{"formula": "Co4CuIn5", "sg": "P4/mmm", "xc": "PET-OMat-S (machine-learned potential)", "unit-cell volume [Å³]": 156.5, "number of atoms in the cell": 10}
{"formula": "CsHg4As3", "sg": "P4/mmm", "xc": "r2SCAN", "unit cell volume [Å³]": 228.1, "number of formula units Z": 1, "volume per atom [Å³]": 28.52}
{"formula": "La5Pt2Sb", "sg": "I4/mcm", "xc": "r2SCAN", "cell volume [Å³]": 956.5, "number of formula units Z": 4, "volume per atom [Å³]": 29.89}
{"formula": "Ru5Ni", "sg": "P-6m2", "xc": "rev-vdW-DF2", "volume of the unit cell [Å³]": 78.76, "number of formula units Z": 1, "volume per atom [Å³]": 13.13}
{"formula": "Co2GaAs", "sg": "P21", "xc": "PET-OMAD-S (machine-learned potential)", "unit cell volume [Å³]": 96.70, "number of formula units Z": 2, "volume per atom [Å³]": 12.09}
{"formula": "Bi4As2Se3", "sg": "P-3m1", "xc": "r2SCAN+rVV10", "volume of the unit cell [Å³]": 251.9, "number of atoms in the cell": 9}
{"formula": "ZrNbMo4", "sg": "P-3m1", "xc": "HSEsol", "cell volume (Z = 1) [Å³]": 97.56, "volume per atom [Å³]": 16.26}
{"formula": "SrGa2N2", "sg": "P63/mmc", "xc": "r2SCAN", "unit-cell volume [Å³]": 143.4, "number of formula units Z": 2, "volume per atom [Å³]": 14.34}
{"formula": "Cr5Sn2S6", "sg": "P-3m1", "xc": "r2SCAN", "cell volume V (Z = 1) [Å³]": 229.2}
{"formula": "RbCsMgBrCl3", "sg": "I4mm", "xc": "HSE06", "conventional cell volume (Z = 2) [Å³]": 448.9}
{"formula": "CsCl-type CaTl", "xc": "PBEsol", "unit cell volume [Å³]": 55.48, "number of formula units Z": 1}
{"formula": "Sn2TiSe4Te2", "sg": "C2/m", "xc": "rev-vdW-DF2", "remark": "doubtful: it relaxed to a cell whose proportions differ from the given one's by over 8%", "volume of the conventional unit cell [Å³]": 510.5, "number of formula units Z": 2}
{"formula": "Mo6RuCo", "sg": "Pm-3", "xc": "r2SCAN+rVV10", "unit cell volume [Å³]": 118.2, "number of formula units Z": 1, "volume per atom [Å³]": 14.78}
{"formula": "alpha-SnO", "sg": "P4/nmm", "xc": "PBE+D3", "volume of the unit cell [Å³]": 74.52, "number of atoms in the cell": 4, "volume per atom [Å³]": 18.63}
{"formula": "Na6BiSbO8", "sg": "P2", "xc": "MACE-MPA-0 (machine-learned potential)", "volume of the unit cell [Å³]": 211.2, "number of formula units Z": 1}
{"formula": "TaZnAl", "sg": "Cmcm", "xc": "r2SCAN", "unit cell volume [Å³]": 358.1, "number of formula units Z": 8}
{"formula": "CaCoSn", "sg": "P4/nmm", "xc": "r2SCAN+rVV10", "cell volume (6 atoms) [Å³]": 136.8}
{"formula": "TiCoNi6", "sg": "P4/mmm", "xc": "PET-OMat-S (machine-learned potential)", "unit-cell volume [Å³]": 90.27, "number of atoms in the cell": 8}
{"formula": "ScCu2InO4", "sg": "P-3m1", "xc": "PET-OMat-S (machine-learned potential)", "conventional cell volume [Å³]": 109.1, "number of formula units Z": 1, "volume per atom [Å³]": 13.64}
{"formula": "CaGd3Se4", "sg": "Cmmm", "xc": "PBEsol", "remark": "not the ground state", "volume of the unit cell [Å³]": 385.6, "number of atoms in the cell": 16}
{"formula": "Ba2GeO4", "sg": "P21/c", "xc": "r2SCAN", "conventional cell volume [Å³]": 477.4, "number of atoms in the cell": 28}
{"formula": "Sn7Se2Te5", "sg": "C2/m", "xc": "PET-OMAD-S (machine-learned potential)", "cell volume (Z = 2) [Å³]": 828.7}
{"formula": "PrVO3", "sg": "Pnma", "xc": "r2SCAN+U", "cell volume (Z = 4) [Å³]": 241.0}
{"formula": "ThUAl4", "sg": "F-43m", "xc": "r2SCAN", "unit cell volume (Z = 4) [Å³]": 497.3, "volume per atom [Å³]": 20.72}
{"formula": "Ba2SrHf3O9", "sg": "Pmm2", "xc": "PBEsol", "unit cell volume (Z = 1) [Å³]": 212.9}
{"formula": "N2O3", "sg": "P212121", "xc": "r2SCAN+D4", "cell volume V [Å³]": 280.2, "number of formula units Z": 4}
{"formula": "TlBa2TaO6", "sg": "R-3", "xc": "r2SCAN", "unit-cell volume (hexagonal axes, 30 atoms) [Å³]": 448.5}
{"formula": "AgIr2Cu21", "sg": "P2/m", "xc": "PET-OMat-S (machine-learned potential)", "volume of the unit cell (Z = 1) [Å³]": 296.7, "volume per atom [Å³]": 12.36}
{"formula": "GeSiO4", "sg": "C2/m", "xc": "r2SCAN", "unit-cell volume (24 atoms) [Å³]": 226.2}
{"formula": "TiTaMoAl", "sg": "F-43m", "xc": "LDA", "volume of the unit cell (16 atoms) [Å³]": 249.5}
{"formula": "Fe2CoPd", "sg": "P4/mmm", "xc": "PBEsol", "unit cell volume [Å³]": 48.41, "number of formula units Z": 1}
{"formula": "IrNi3Ag6Al2", "sg": "P3m1", "xc": "r2SCAN+rVV10", "cell volume [Å³]": 175.2, "number of atoms in the cell": 12}